Calculations on EuMoO4F in P21/c with r2SCAN meta-GGA yield a Eu 5d orbital occupancy per atom of 1.0, a mean energy of the filled europium 5d states measured from the valence band edge of -3.08 eV, a Eu 4f orbital occupancy per atom of 6.1, a mean energy of the filled europium 4f states measured from the valence band edge of -0.73 eV, a Mo 4d orbital occupancy per atom of 3.4 and a mean energy of the filled molybdenum 4d states measured from the valence band edge of -3.77 eV.
Calculations on holes in the valence band of orthorhombic BaLa2In2S7 in Pbam with HSE06 with spin–orbit coupling yield a peak τ-scaled power factor σS²/τ at 300 K of 17 ×10¹⁰ W/(m K² s) and a peak τ-scaled power factor σS²/τ at 900 K of 28 ×10¹⁰ W/(m K² s).
Calculations on C28H24N2O4Se4 in P-1 with HSE06+D3 yield a V/N of 10.8 A^3/atom.
With r2SCAN meta-GGA, we obtain for tetragonal MgTaCo2 in P4/mmm (+1.6% (001) biaxial strain, out-of-plane dimension fixed) a density of electronic states g(E) within roughly 0.2 eV on either side of the Fermi level of 0.504 states/eV per atom, a ⟨v_F⟩ of 3.787 10⁵ m/s, a spin polarization near E_F of 23.91 %, a maximum local spin moment of 1.082 μ_B, an energy relative to the unstrained structure of 7.853 meV atom⁻¹ and a half-trace of the in-plane stress tensor (compression negative) of 5.200 GPa.
Calculations on monoclinic CrTi4Te8 in C2/m with r2SCAN+rVV10 yield a partial DOS of Cr 3d states at E_F per eV and Cr atom of 0.48, a partial DOS of Ti 3d states at E_F per eV and Ti atom of 1.01, a partial DOS of Te 5s states at E_F per eV and Te atom of 0.013 and a partial DOS of Te 5p states at E_F per eV and Te atom of 0.13.
With rMS-RPBEl, we obtain for trigonal Hf4Ga2GeC in P-3m1 (cell parameters taken from Ti4Ga2GeC) a density of electronic states g(E) within roughly 0.2 eV on either side of the Fermi level of 0.482 states/eV per atom.
Calculations on tetragonal Zr9Ni2P4 in P4/mbm with r2SCAN meta-GGA yield an average volume of zirconium atoms by Bader partitioning of 16.8 Å^3, an average volume of nickel atoms by Bader partitioning of 16.2 Å^3 and an average volume of phosphorus atoms by Bader partitioning of 21.1 Å^3.
Calculations on holes in the valence band of tetragonal CaGeN2 in I-42d with HSE06 with spin–orbit coupling yield a thermopower at 900 K for a doping level of 1e+18 cm⁻³ of 674 uV/K, a thermopower at 900 K for a doping level of 1e+19 cm⁻³ of 476 uV/K, a thermopower at 900 K for a doping level of 1e+20 cm⁻³ of 286 uV/K and a thermopower at 900 K for a doping level of 1e+21 cm⁻³ of 145 uV/K.
With MVS, we obtain for CoCrF6 in R-3 (remark: not the ground state) a net magnetization of 0.79 μ_B/atom.
With DFT (PBEsol), we obtain for monoclinic CsVSe2 in C2/c an E_f of -0.94 eV atom⁻¹.
Calculations on the (001) surface of orthorhombic Ta2W4PdAu in Pmma with r2SCAN meta-GGA yield a specific surface energy of 1.74 J/m².
With HSE06 on a learned potential's paths, we obtain for interstitial Mg (Mg_i) diffusion in ilmenite-type MgGeO3 in R-3 (ion charge: 2, path: the easiest) a diffusion barrier of 2.31 eV.
With r2SCAN+rVV10, we obtain for triclinic SnS in P-1 an elastic stiffness C24 of 1.5 GPa, an elastic stiffness C25 of 3.2 GPa, an elastic stiffness C26 of 2.3 GPa, an elastic stiffness C34 of -0.4 GPa, an elastic stiffness C35 of 1.2 GPa and an elastic stiffness C36 of 1.2 GPa.
With r2SCAN meta-GGA, we obtain for orthorhombic Ga5P3Se3 in Pmm2 (T = 300 K) a lattice thermal conductivity along the a axis within a single 100 nm grain of 9.8 W/(m K), a b-axis κ_ph within one 100 nm crystallite of 3.5 W/(m K) and an intragranular κ_lat along the c axis (grain size 100 nm) of 4.6 W/(m K).
With r2SCAN meta-GGA, we obtain for Ba4InSbO8 in Cmmm (at 300 K) a lattice thermal conductivity of 3.5 W/(m K), a κ_L (isotopically pure) of 3.5 W/(m K), a lattice thermal conductivity at a grain size of 100 nm of 2.5 W/(m K), a thermal diffusivity due to phonons of 1.6 mm²/s, a C_V of 2.12 MJ/(m³ K) and a heat-capacity-weighted anharmonic phonon linewidth as a percentage of frequency of 2.6.
With r2SCAN meta-GGA, we obtain for monoclinic Pt8Zn2Al in C2/m a partial DOS of Pt 5d states at E_F per eV and Pt atom of 0.86, a partial DOS of Zn 3d states at E_F per eV and Zn atom of 0.012 and a partial DOS of Al 3p states at E_F per eV and Al atom of 0.20.